Calculated properties

According to r2SCAN+U, orthorhombic NdCrO3 has a largest altermagnetic splitting of 0.09 eV, a mean altermagnetic splitting of 0.017 eV and a lead of the best altermagnetic order over the best other of 7.2 meV per magnetic atom.